{"compound": "(NH4)2Mn3(P2O7)2·2H2O", "space_group": "P21/c", "method": "r²SCAN+U+rVV10", "intralayer electron effective mass [m0]": 0.49, "electron density-of-states effective mass [m0]": 0.31, "CB effective density of states at 300 K [cm^-3]": 4.3e+18, "CB1–CB2 separation within the CBM spin channel [eV]": 1.11, "exchange splitting between the conduction band minima of the two spin channels [eV]": 0.10, "valence-band density-of-states effective mass [m0]": 18}
{"compound": "MgPbBr4", "space_group": "P2/m", "method": "r²SCAN+rVV10", "intralayer electron effective mass [m0]": 0.51, "electron density-of-states effective mass [m0]": 1.7, "CB effective density of states at 300 K [cm^-3]": 5.8e+19, "ΔE to next CB [eV]": 0.58, "hole eff. mass [m0]": 1.0, "in-plane hole mass [m0]": 0.80}
{"compound": "HfSeS", "space_group": "C2/m", "method": "r²SCAN+rVV10", "intralayer electron effective mass [m0]": 0.37, "electron density-of-states effective mass [m0]": 1.1, "CB effective density of states at 300 K [cm^-3]": 2.8e+19, "ΔE to next CB [eV]": 0.29, "hole eff. mass [m0]": 0.34, "in-plane hole mass [m0]": 0.23}
{"compound": "RhNbS4", "space_group": "Pmn21", "method": "r²SCAN+rVV10", "intralayer electron effective mass [m0]": 1.0, "electron density-of-states effective mass [m0]": 1.9, "CB effective density of states at 300 K [cm^-3]": 6.5e+19, "ΔE to next CB [eV]": 0.00, "hole eff. mass [m0]": 2.2, "in-plane hole mass [m0]": 1.6}
{"compound": "FeUCl6", "space_group": "C2/m", "method": "r²SCAN+U+rVV10", "intralayer electron effective mass [m0]": 16, "electron density-of-states effective mass [m0]": 6.7, "CB effective density of states at 300 K [cm^-3]": 4.3e+20, "CB1–CB2 separation within the CBM spin channel [eV]": 0.32, "exchange splitting between the conduction band minima of the two spin channels [eV]": 0.91, "hole eff. mass [m0]": 23}
{"compound": "KHSe3", "space_group": "P-1", "method": "r²SCAN+rVV10", "intralayer electron effective mass [m0]": 0.42, "electron density-of-states effective mass [m0]": 1.5, "CB effective density of states at 300 K [cm^-3]": 4.5e+19, "ΔE to next CB [eV]": 0.96, "hole eff. mass [m0]": 2.2, "in-plane hole mass [m0]": 2.9}
{"compound": "CaCrO2I", "space_group": "C2/m", "method": "r²SCAN+U", "intralayer electron effective mass [m0]": 1.3, "electron density-of-states effective mass [m0]": 4.9, "CB effective density of states at 300 K [cm^-3]": 2.7e+20, "CB1–CB2 separation within the CBM spin channel [eV]": 0.47, "hole eff. mass [m0]": 3.6, "in-plane hole mass [m0]": 2.4}
{"compound": "PaICl", "space_group": "C2/m", "method": "r²SCAN+rVV10", "intralayer electron effective mass [m0]": 3.1, "electron density-of-states effective mass [m0]": 9.4, "CB effective density of states at 300 K [cm^-3]": 7.2e+20, "CB1–CB2 separation within the CBM spin channel [eV]": 0.01, "hole eff. mass [m0]": 2.0, "in-plane hole mass [m0]": 1.4}
{"compound": "CrPSe3", "space_group": "P21/m", "method": "r²SCAN+rVV10", "intralayer electron effective mass [m0]": 0.98, "electron density-of-states effective mass [m0]": 0.79, "CB effective density of states at 300 K [cm^-3]": 1.7e+19, "CB1–CB2 separation within the CBM spin channel [eV]": 0.01, "exchange splitting between the conduction band minima of the two spin channels [eV]": 0.37, "hole eff. mass [m0]": 1.5}
{"compound": "BiICl4", "space_group": "C2/c", "method": "r²SCAN+rVV10", "intralayer electron effective mass [m0]": 1.1, "electron density-of-states effective mass [m0]": 4.7, "CB effective density of states at 300 K [cm^-3]": 2.6e+20, "ΔE to next CB [eV]": 0.00, "hole eff. mass [m0]": 2.7, "in-plane hole mass [m0]": 2.7}
{"compound": "Lu(NO3)(OH)2", "space_group": "P21", "method": "r²SCAN+rVV10", "intralayer electron effective mass [m0]": 7.6, "electron density-of-states effective mass [m0]": 16, "CB effective density of states at 300 K [cm^-3]": 1.6e+21, "ΔE to next CB [eV]": 0.00, "hole eff. mass [m0]": 9.8, "in-plane hole mass [m0]": 7.6}
{"compound": "ZrFeBr6", "space_group": "C2/c", "method": "r²SCAN+U+rVV10", "intralayer electron effective mass [m0]": 4.0, "electron density-of-states effective mass [m0]": 12, "CB effective density of states at 300 K [cm^-3]": 1e+21, "CB1–CB2 separation within the CBM spin channel [eV]": 0.00, "hole eff. mass [m0]": 9.6, "in-plane hole mass [m0]": 7.1}
{"compound": "MoTe2", "space_group": "Cmce", "method": "r²SCAN+rVV10", "intralayer electron effective mass [m0]": 0.67, "electron density-of-states effective mass [m0]": 2.1, "CB effective density of states at 300 K [cm^-3]": 7.9e+19, "ΔE to next CB [eV]": 0.00, "hole eff. mass [m0]": 1.5, "in-plane hole mass [m0]": 1.3}
{"compound": "ZnSbO2Br", "space_group": "P21/m", "method": "r²SCAN+rVV10", "intralayer electron effective mass [m0]": 1.2, "electron density-of-states effective mass [m0]": 1.1, "CB effective density of states at 300 K [cm^-3]": 2.9e+19, "ΔE to next CB [eV]": 0.80, "hole eff. mass [m0]": 1.2, "in-plane hole mass [m0]": 1.9}
{"compound": "C28H16Cu2F8N2O10", "space_group": "P-1", "method": "r²SCAN+rVV10", "intralayer electron effective mass [m0]": 13, "electron density-of-states effective mass [m0]": 6.5, "CB effective density of states at 300 K [cm^-3]": 4.2e+20, "CB1–CB2 separation within the CBM spin channel [eV]": 0.04, "exchange splitting between the conduction band minima of the two spin channels [eV]": 1.47, "hole eff. mass [m0]": 21}
{"compound": "GaPSe4", "space_group": "P21/c", "method": "r²SCAN+rVV10", "intralayer electron effective mass [m0]": 1.0, "electron density-of-states effective mass [m0]": 1.5, "CB effective density of states at 300 K [cm^-3]": 4.5e+19, "ΔE to next CB [eV]": 0.06, "hole eff. mass [m0]": 1.1, "in-plane hole mass [m0]": 0.99}
{"compound": "GaPH2S4", "space_group": "P1", "method": "r²SCAN+rVV10", "intralayer electron effective mass [m0]": 2.1, "electron density-of-states effective mass [m0]": 5.2, "CB effective density of states at 300 K [cm^-3]": 3e+20, "ΔE to next CB [eV]": 0.31, "hole eff. mass [m0]": 2.8, "in-plane hole mass [m0]": 3.3}
{"compound": "C16H8Cl2N6NiO4", "space_group": "P-1", "method": "r²SCAN+rVV10", "intralayer electron effective mass [m0]": 4.5, "electron density-of-states effective mass [m0]": 4.7, "CB effective density of states at 300 K [cm^-3]": 2.6e+20, "CB1–CB2 separation within the CBM spin channel [eV]": 1.33, "exchange splitting between the conduction band minima of the two spin channels [eV]": 0.00, "hole eff. mass [m0]": 12}
{"compound": "ScPdBiSe3", "space_group": "P21/m", "method": "r²SCAN+rVV10", "intralayer electron effective mass [m0]": 1.1, "electron density-of-states effective mass [m0]": 0.74, "CB effective density of states at 300 K [cm^-3]": 1.6e+19, "ΔE to next CB [eV]": 1.02, "hole eff. mass [m0]": 0.73, "in-plane hole mass [m0]": 0.56}
{"compound": "As2SeS2", "space_group": "P21/c", "method": "r²SCAN+rVV10", "intralayer electron effective mass [m0]": 1.1, "electron density-of-states effective mass [m0]": 0.72, "CB effective density of states at 300 K [cm^-3]": 1.5e+19, "ΔE to next CB [eV]": 0.44, "hole eff. mass [m0]": 0.81, "in-plane hole mass [m0]": 0.67}
{"compound": "ThS2Br2", "space_group": "C2/m", "method": "r²SCAN+rVV10", "intralayer electron effective mass [m0]": 3.9, "electron density-of-states effective mass [m0]": 4.4, "CB effective density of states at 300 K [cm^-3]": 2.3e+20, "ΔE to next CB [eV]": 0.12, "hole eff. mass [m0]": 4.0, "in-plane hole mass [m0]": 7.0}
{"compound": "YPS4", "space_group": "P-1", "method": "r²SCAN+rVV10", "intralayer electron effective mass [m0]": 0.80, "electron density-of-states effective mass [m0]": 1.8, "CB effective density of states at 300 K [cm^-3]": 6.1e+19, "ΔE to next CB [eV]": 0.43, "hole eff. mass [m0]": 2.0, "in-plane hole mass [m0]": 1.9}
{"compound": "C32H20Co2N2O8", "space_group": "C2/m", "method": "r²SCAN+rVV10", "intralayer electron effective mass [m0]": 3.5, "electron density-of-states effective mass [m0]": 3.6, "CB effective density of states at 300 K [cm^-3]": 1.7e+20, "ΔE to next CB [eV]": 0.32, "hole eff. mass [m0]": 21, "in-plane hole mass [m0]": 14}
{"compound": "Bi2Se3", "space_group": "C2/m", "method": "r²SCAN+rVV10", "intralayer electron effective mass [m0]": 0.23, "electron density-of-states effective mass [m0]": 0.54, "CB effective density of states at 300 K [cm^-3]": 1e+19, "ΔE to next CB [eV]": 0.37, "hole eff. mass [m0]": 0.71, "in-plane hole mass [m0]": 0.71, "experimental value": "Bi2Se3 (R-3m): hole mass 0.125 m_e"}
{"compound": "LuB12H12", "space_group": "C2/c", "method": "DFT (r2SCAN)", "intralayer electron effective mass [m0]": 1.2, "electron density-of-states effective mass [m0]": 1.2, "CB effective density of states at 300 K [cm^-3]": 3.4e+19, "CB1–CB2 separation within the CBM spin channel [eV]": 0.14, "hole eff. mass [m0]": 4.7, "in-plane hole mass [m0]": 3.2}
{"compound": "C9H10CoO9", "space_group": "P-1", "method": "r²SCAN+U+rVV10", "intralayer electron effective mass [m0]": 5.1, "electron density-of-states effective mass [m0]": 2.3, "CB effective density of states at 300 K [cm^-3]": 8.6e+19, "CB1–CB2 separation within the CBM spin channel [eV]": 0.15, "exchange splitting between the conduction band minima of the two spin channels [eV]": 0.10, "hole eff. mass [m0]": 22}